DFT results

[r²SCAN, harmonic, at constant volume] Al6B19O30N5 (R3m): C_V(298 K) from r2SCAN harmonic phonons = 690 J/(mol K)
[PBEsol, quasi-harmonic to first order, at constant pressure, with the electrons' part, if any] Tm2Cd4Zn3 (C2/m): PBEsol specific heat at constant pressure at 300 K = 227.7 J/(mol K)